Computed values

MACE-MPA-0 (machine-learned potential) run on SrB2S4 in #148 finished: unit cell volume (hexagonal axes) = 1472 Å³, number of formula units Z = 9
r2SCAN+rVV10 run on Ba2HgAs2 in #72 finished: volume of the conventional unit cell (20 atoms) = 652.4 Å³
hybrid DFT (HSE06) run on In5Al3P8 in #8 finished: volume of the conventional unit cell (32 atoms) = 754.5 Å³
DFT (r2SCAN) run on La3Pd3Al in #63 finished: unit-cell volume = 675.1 Å³, number of formula units Z = 4
PET-OMAD-S (machine-learned potential) run on WMo2 in #65 finished: unit-cell volume (Z = 4) = 185.4 Å³
DFT (PBEsol) run on B2 ScIr in Pm-3m finished: volume of the conventional unit cell (2 atoms) = 32.51 Å³, volume per atom = 16.26 Å³
MACE-MPA-0 (machine-learned potential) run on ZrAuIn in F-43m finished: volume of the conventional unit cell = 278.6 Å³, number of atoms in the cell = 12
PBE+D4 run on brucite (H2MgO2) finished: conventional cell volume = 39.99 Å³, number of formula units Z = 1